Computed values

LaY₂Pd₄Ga₂ (space group C2/m) was studied in DFT (r2SCAN), where its single-crystal elastic constant C46 equals 6.0 GPa.
Within DFT (r2SCAN), AgAu₂Zn₆ (space group C2/m) is found to have an unscreened Drude plasma energy of 8.38 eV, a minimum principal-axis bare plasma energy ħω_p,min of 7.88 eV, a lowest plasmon frequency of 11.73 eV, a plasmonic figure of merit −ε′/ε″ at 633 nm of 0.87, a solar absorptance of an opaque sample of 20 % and a luminous transmittance of a 10 nm thick film of 20 %.
Mn₃Pt₂ (space group P4/mmm) (+2% [100] uniaxial strain, lateral dimensions fixed) was studied in DFT (r2SCAN) (remark: not the ground state; doubtful), where its strain energy equals 6.063 meV per atom and its uniaxial normal stress (compression negative) equals -0.804 GPa.
Co₂ClF₃ (space group P2/m) was studied in r²SCAN+U+rVV10, where its net magnetization equals 0.00 μB/atom.
Within r²SCAN+U+rVV10 shifted to the HSE06 gap, Li₂CoI₄ (space group I-42m) is found to have a RI (long-wavelength limit) of 1.90, an electronic contribution to the dielectric constant of 3.61, a real part of the complex refractive index at 589 nm of 1.96, a Δn (long-wavelength limit) of 0.004, a double refraction for 589 nm light of 0.002 and an Abbe value of 19.
Within hybrid DFT (HSE06), NiPtGeO₆ (space group P-31c) is found to have a theoretical spin-resolved band gap (one channel) of 4.49 eV.
Within DFT (r2SCAN), SrAs₂O₆ (space group P-31m) is found to have a G of 66 GPa and a Young's modulus of 168 GPa.
Ru₃CuAl₄ (space group P4/mmm) was studied in AM05 (remark: doubtful: it includes the strain energy of another functional's geometry), where its formation energy from the elements equals -0.58 eV per atom.
Within r²SCAN+U, Ni₂CoTeO₆ (space group R3) (temperature: 300 K) is found to have an intragranular κ_lat along the a axis (grain size 100 nm) of 6.2 W m⁻¹ K⁻¹, a κL ∥ b (within one 100 nm grain) of 6.2 W m⁻¹ K⁻¹ and a phonon thermal conductivity in the c direction inside one 100 nm grain of 5.9 W m⁻¹ K⁻¹.
LaAgOS (space group P4/nmm) was studied in DFT (r2SCAN), where its magnitude of e²qQ/h at the S site equals 5.63 MHz and its highest ν_NQR(S) equals 2.81 MHz.
Y4Ag2GaAl (space group R-3m) was studied in DFT (r2SCAN), where its Fermi-level DOS projected onto Y 4d orbitals (per eV per Y atom) equals 0.94, its Fermi-level DOS projected onto Ag 4d orbitals (per eV per Ag atom) equals 0.071, its Fermi-level DOS projected onto Ga 4s orbitals (per eV per Ga atom) equals 0.012, its Fermi-level DOS projected onto Ga 4p orbitals (per eV per Ga atom) equals 0.16 and its Fermi-level DOS projected onto Al 3p orbitals (per eV per Al atom) equals 0.12.
Cs4RbKSb2 (space group P-62m) was studied in DFT-PBEsol (remark: doubtful: the gap is so narrow that the bands may be inverted), where its hole effective mass (harmonic mean over directions) equals 1.173 m_0.
Within DFT (r2SCAN), Cr₄PtGa₁₇ (space group F-43m) is found to have a DOS at EF of 0.37 per eV per atom.
Within r²SCAN+U, CuMgP₂O₇ (space group C2) is found to have a magnitude of e²qQ/h at the Mg site of 12.9 MHz, a highest ν_NQR(Mg) of 3.83 MHz, a principal EFG component Vzz at the P site of 6.20 ×10²¹ V/m² and an electric field gradient asymmetry η at the phosphorus nucleus of 0.21.
Bi₂Se₃O₁₀ (space group C2/c) was studied in DFT (LDA) (remark: doubtful: it includes the strain energy of another functional's geometry), where its formation energy from the elements equals -1.00 eV per atom.
AgCd₂GaO₄ (space group I-42m) was studied in DFT (r2SCAN), where its G equals 17.2 GPa, its Young's modulus equals 48.8 GPa, its Poisson's ratio equals 0.42, its calculated density equals 6.53 g/cc, its B equals 95.7 GPa and its universal anisotropy factor AU equals 2.1.